Calculated properties

Calculations on IrV2C (R3m, no. 160) (+1% uniaxial strain along [11-20]) with DFT-LDA yield an average DOS within approximately ±0.2 eV of the Fermi level of 0.630 states/eV per atom and an average electron speed at the Fermi level of 2.958 10⁵ m/s. Calculations on the (100) surface plane of Pd5V (Cmmm, no. 65) (3.8 Å film) with HSE06 hybrid DFT yield an average DOS within approximately ±0.2 eV of the Fermi level of 0.407 states/eV per atom, a spin polarization near the Fermi level of 28.64 % and a highest spin moment of any atom of 1.743 μB. Calculations on Fe2CoGa (F-43m) with DFT-LDA yield an average DOS within approximately ±0.2 eV of the Fermi level of 0.862 states/eV per atom, an average electron speed at the Fermi level of 2.543 10⁵ m/s, a spin polarization near the Fermi level of -40.52 % and a highest spin moment of any atom of 2.576 μB. With MS-B86bl, we obtain for the (001) surface plane of Pt2Fe (I4/mmm, no. 139) (17.0 Å film) an average DOS within approximately ±0.2 eV of the Fermi level of 0.665 states/eV per atom, a spin polarization near the Fermi level of -31.05 % and a highest spin moment of any atom of 3.189 μB. Calculations on TiVSiC3 (P3m1, no. 156) (+3.6% shear strain between [11-20] and [1-100]) with DFT (PBEsol) yield an average DOS within approximately ±0.2 eV of the Fermi level of 0.429 states/eV per atom, an E_strain of 4.627 meV atom⁻¹ and a shear stress component of 3.645 GPa. Calculations on Ge2Si (P6_3/mmc, no. 194) with DFT (PBEsol) yield an average DOS within approximately ±0.2 eV of the Fermi level of 0.430 states/eV per atom. Calculations on Sn3Cu2Sc3 (P-62m, no. 189) with DFT (PBEsol) yield an average DOS within approximately ±0.2 eV of the Fermi level of 0.656 states/eV per atom, a VRH shear modulus G of 47.88 GPa, a Hill Young's modulus EH of 119.0 GPa, an elastic stiffness c11 of 136.1 GPa, an elastic stiffness c12 of 38.78 GPa and an elastic stiffness c13 of 60.88 GPa. With DFT (PBEsol), we obtain for the (10-10) surface plane of AlCo3Hf2 (P6_3/mmc, no. 194) (4.3 Å film) an average DOS within approximately ±0.2 eV of the Fermi level of 1.156 states/eV per atom. With DFT-LDA, we obtain for TaHfSe4 (P-3m1, no. 164) an average DOS within approximately ±0.2 eV of the Fermi level of 0.422 states/eV per atom. With r2SCAN+SOC, we obtain for the (001) surface plane of Sc2SbSe (Pnma, no. 62) (13.4 Å film) an average DOS within approximately ±0.2 eV of the Fermi level of 0.843 states/eV per atom. With DFT-LDA, we obtain for GaPt2Hf (P6_3/mmc, no. 194) an average DOS within approximately ±0.2 eV of the Fermi level of 0.436 states/eV per atom. Calculations on Mo3Ti3Ge2Si (P-62m, no. 189) with r2SCAN meta-GGA yield an average DOS within approximately ±0.2 eV of the Fermi level of 0.757 states/eV per atom. With HSE06 hybrid DFT, we obtain for TaCo2B2 (I4/mmm) an average DOS within approximately ±0.2 eV of the Fermi level of 0.327 states/eV per atom, a VRH shear modulus G of 216.4 GPa, a Hill Young's modulus EH of 530.8 GPa, an elastic stiffness c11 of 547.9 GPa, an elastic stiffness c12 of 222.3 GPa and an elastic stiffness c13 of 195.2 GPa. With vdW-DF-cx, we obtain for the (101) surface of Co2Cu5 (I4/mmm) (10.0 Å film) an average DOS within approximately ±0.2 eV of the Fermi level of 0.704 states/eV per atom, a spin polarization near the Fermi level of -51.53 % and a highest spin moment of any atom of 1.820 μB. Calculations on YNi4Si (Cmmm) with HSE06 hybrid DFT yield an average DOS within approximately ±0.2 eV of the Fermi level of 0.415 states/eV per atom. With WC, we obtain for cubic perovskite SrNbO3 (Pm-3m) an average DOS within approximately ±0.2 eV of the Fermi level of 0.243 states/eV per atom. Calculations on Zr3MgN (Pmmm, no. 47) with MN15-L yield an average DOS within approximately ±0.2 eV of the Fermi level of 0.540 states/eV per atom. Calculations on Ti2N2Se (P-3m1, no. 164) with DFT-LDA yield an average DOS within approximately ±0.2 eV of the Fermi level of 0.164 states/eV per atom. Calculations on RhScGe (P-62m, no. 189) (+0.8% uniaxial strain along [11-20]) with DFT (PBEsol) yield an average DOS within approximately ±0.2 eV of the Fermi level of 0.421 states/eV per atom, an E_strain of 0.588 meV atom⁻¹ and a uniaxial stress (tension positive) of 1.538 GPa. With DFT (PBEsol), we obtain for Nb2Ti3C4 (C2/m, no. 12) an average DOS within approximately ±0.2 eV of the Fermi level of 0.351 states/eV per atom. With SCAN, we obtain for inverse Heusler GaFeTi2 (F-43m, no. 216) (+2.4% uniaxial strain along [111], other dimensions held) an average DOS within approximately ±0.2 eV of the Fermi level of 1.633 states/eV per atom and an average electron speed at the Fermi level of 1.475 10⁵ m/s. Calculations on Mo5Ta2Ti (I4/mmm, no. 139) (+0.8% uniaxial strain along [110]) with DFT-LDA yield an average DOS within approximately ±0.2 eV of the Fermi level of 0.771 states/eV per atom. Calculations on a thin (10-10)-oriented layer of Ag6LaSr2 (about 14 Å thick ({11-20} on the underlying hexagonal axes), with Au for the outermost Ag) with r2SCAN meta-GGA (remark: doubtful) yield an average DOS within approximately ±0.2 eV of the Fermi level of 0.490 states/eV per atom. Calculations on RePd5 (Cmmm) (-2.4% biaxial strain in the (001) plane) with optPBE-vdW yield an average DOS within approximately ±0.2 eV of the Fermi level of 1.046 states/eV per atom, an E_strain of 15.56 meV atom⁻¹ and a half-trace of the in-plane stress tensor (compression negative) of -6.955 GPa.